DFT results

According to r2SCAN, YNiSn (space group Pnma) has a cell volume V of 243.0 Å³ and a number of atoms in the cell of 12.
At the PBE level, tetrachloroplumbane (PbCl₄) (space group P-6m2, #187) shows a unit cell volume of 185.5 Å³ and a number of atoms in the cell of 5.
According to r2SCAN, MgN₃ScZr (space group P3₁12, #151) has a cell volume V (18 atoms) of 205.6 Å³ and a volume per atom of 11.42 Å³.
According to rVV10, Mo₃Se₈Ta (space group Cm, #8) has a unit cell volume of 517.2 Å³, a number of formula units Z of 2 and a volume per atom of 21.55 Å³.